First-principles data

KH(100)/MoSe₂(0001) was studied in r²SCAN+rVV10, where its ideal work of separation (W_sep) equals 0.274 J/m2, its shortest interatomic distance across the interface equals 3.48 Å and its interfacial dipole equals -0.830 eV. KCeNbO5 [C2/c] was studied in HSE06, where its calculated minimum direct energy gap equals 4.01 eV, its bandgap calculated with spin–orbit coupling (SOC) equals 3.88 eV and its calculated lowest direct energy gap with spin–orbit effects equals 3.90 eV. C₂₄H₂₀Si [P4̄2₁c, #114] was studied in r²SCAN+D3(BJ), where its hole effective mass mh* harmonically averaged over directions equals 2.661 m0. two-layer TiNBr was studied in r²SCAN+rVV10, where its work of adhesion (Wad) equals 0.248 J/m2, its shear stiffness Ks equals 18.0 GPa/nm and its vdW gap between facing atomic planes equals 2.876 Å. Ti₄O₃N [Pm3̄m, #221] was studied in r2SCAN, where its bulk modulus B0 equals 230 GPa. Within Meep, on r²SCAN with the gap of HSE06, monoclinic neodymium dititanate [P2₁, #4] is found to have a WGP extinction ratio at 193 nm of 40.5 dB and a wire grid polarizer transmission (193 nm) of 26 %. Within HSE06+SOC, holes in Cd(C4H3N2Cl)2(SCN)2 [P-1] (remark: The holes are so heavy that they may hop rather than move in bands, which the calculation assumes) is found to have a 600 K Seebeck coefficient when doped to 1e+18 carriers per cubic centimeter of 752 μV/K, a 600 K Seebeck coefficient when doped to 1e+19 carriers per cubic centimeter of 553 μV/K, a 600 K Seebeck coefficient when doped to 1e+20 carriers per cubic centimeter of 354 μV/K and a 600 K Seebeck coefficient when doped to 1e+21 carriers per cubic centimeter of 145 μV/K. Within PBEsol, Rh₄W [I4/mmm, #139] is found to have a volume per atom of 13.9 A^3/atom. Cs₃H₃P₂O₈ [Cm, #8] was studied in r2SCAN, where its me* (15° from [101̄]) equals 0.43 m0, its conduction-band effective mass along b equals 0.47 m0 and its me* (6° from [101]) equals 0.49 m0. Within PBEsol, BeCsSb [P6̄m2, #187] is found to have a lowest zone-center optical phonon frequency (negative if imaginary) of 60.05 cm⁻¹. potassium tetrafluoroargentate(II) [Cmce, #64] was studied in r2SCAN, where its crystal density equals 3.54 g/cm³, its formation energy with respect to competing phases equals 20 meV/atom and its energy of cohesion equals 3.43 eV atom⁻¹. MgRhCuAu [F-43m] was studied in r2SCAN, where its Fermi-level density of states equals 0.22 per eV per atom.